First-principles data

Within DFT-r2SCAN, Pt2Ga13 (space group P-1) is found to have an energy above hull of 83 meV/atom, a cohesive energy of 3.39 eV/atom, a states at Fermi level of 0.30 per eV per atom, an unenhanced Sommerfeld coefficient of 10.5 mJ/(mol K²), a density of 7.93 g/cm³ and a formation energy with spin-orbit coupling of -0.171 eV/atom.

Within r2SCAN+rVV10, NiPtBi4 (space group P2/m) is found to have an energy above hull of 47 meV/atom, a cohesive energy of 3.63 eV/atom, a states at Fermi level of 0.48 per eV per atom, an unenhanced Sommerfeld coefficient of 6.84 mJ/(mol K²), a density of 11.77 g/cm³ and a formation energy with spin-orbit coupling of -0.045 eV/atom.

calcium magnesium diphosphate (CaMgP2O7) (space group P-1) was studied in DFT-r2SCAN, where its vibrational entropy (50 K) equals 9 J/(mol K), its vibrational entropy (100 K) equals 38 J/(mol K), its vibrational entropy (200 K) equals 109 J/(mol K), its vibrational entropy (298 K) equals 173 J/(mol K), its vibrational entropy (600 K) equals 319 J/(mol K) and its vibrational entropy (1000 K) equals 446 J/(mol K).

Within PBEsol+DMFT, Ti₆O (space group P-31m) (+2% uniaxial deformation along [11-20]) is found to have an electronic heat capacity coefficient γ of 14.728 mJ/(mol K²).

NiAs-type lanthanum monoiodide (LaI) was studied in r2SCAN+rVV10, where its isochoric heat capacity (50 K) equals 27.4 J/(mol K), its isochoric heat capacity (100 K) equals 42.4 J/(mol K), its isochoric heat capacity (200 K) equals 47.8 J/(mol K), its isochoric heat capacity (298 K) equals 49.0 J/(mol K), its isochoric heat capacity (600 K) equals 49.6 J/(mol K) and its isochoric heat capacity (1000 K) equals 49.8 J/(mol K).

Within DFT-r2SCAN, Ga₃InPt₄Y₂ (space group P-4m2) is found to have an energy above hull of 54 meV/atom, a cohesive energy of 5.18 eV/atom, a states at Fermi level of 0.49 per eV per atom, an unenhanced Sommerfeld coefficient of 11.4 mJ/(mol K²), a density of 11.23 g/cm³ and a formation energy with spin-orbit coupling of -0.980 eV/atom.

Within r2SCAN+U, harmonic, at constant volume, vanadyl arsenate (VO(AsO4)) (space group C2) is found to have a harmonic heat capacity at 298 K by r2SCAN+U of 121.8 J/(mol K).

Within PBEsol+DMFT, Co2B (space group I4/mmm) is found to have an electronic heat capacity coefficient γ of 18.900 mJ/(mol K²). In experiments on Co2B (I4/mcm), the Sommerfeld coefficient is 13.401 mJ/(mol K²).

Within DFT-r2SCAN, SrCa3Pd8 (space group R3m) is found to have an energy above hull of 5 meV/atom, a cohesive energy of 4.10 eV/atom, a states at Fermi level of 0.51 per eV per atom, an unenhanced Sommerfeld coefficient of 14.4 mJ/(mol K²) and a density of 7.65 g/cm³.

Within DFT-r2SCAN, Zn₈CuCa₃ (space group R3m) is found to have an energy above hull of 112 meV/atom, a cohesive energy of 2.00 eV/atom, a states at Fermi level of 0.37 per eV per atom, an unenhanced Sommerfeld coefficient of 10.6 mJ/(mol K²) and a density of 5.42 g/cm³.

CuRuNbW (space group P2/m) was studied in PBEsol+DMFT, where its electronic heat capacity coefficient γ equals 6.964 mJ/(mol K²).

Within PBEsol+DMFT, VTi₃CN (space group Amm2) is found to have an electronic heat capacity coefficient γ of 8.460 mJ/(mol K²).

Fe₃Ge₂ (space group R-3m) was studied in DFT-r2SCAN, where its isochoric heat capacity (50 K) equals 23.0 J/(mol K), its isochoric heat capacity (100 K) equals 67.5 J/(mol K), its isochoric heat capacity (200 K) equals 104.5 J/(mol K), its isochoric heat capacity (298 K) equals 115.0 J/(mol K), its isochoric heat capacity (600 K) equals 122.0 J/(mol K) and its isochoric heat capacity (1000 K) equals 124.0 J/(mol K).

Within DFT-r2SCAN, Co₆Ti₂C (space group Fm-3m) is found to have an energy above hull of 106 meV/atom, a cohesive energy of 5.25 eV/atom, a states at Fermi level of 0.26 per eV per atom, an unenhanced Sommerfeld coefficient of 5.58 mJ/(mol K²) and a density of 8.07 g/cm³.

RhFe₂Ta (space group I4/mmm) was studied in PBEsol+DMFT, where its electronic heat capacity coefficient γ equals 46.96 mJ/(mol K²).

trizinc diantimonide (Zn3Sb2) (space group C2/m) was studied in r2SCAN+rVV10, where its vibrational entropy (50 K) equals 43.0 J/(mol K), its vibrational entropy (100 K) equals 96.5 J/(mol K), its vibrational entropy (200 K) equals 170.5 J/(mol K), its vibrational entropy (298 K) equals 217.5 J/(mol K), its vibrational entropy (600 K) equals 303.0 J/(mol K) and its vibrational entropy (1000 K) equals 366.5 J/(mol K). Experiment gives Zn3Sb2 (phase not stated) a standard entropy of 256 J/(mol K) (298 K).